Calculated properties

- tetragonal V₃Se₂ (vanadium selenide) (I4/mmm): HSE06+D3(BJ) volume 14.8 Å³ per atom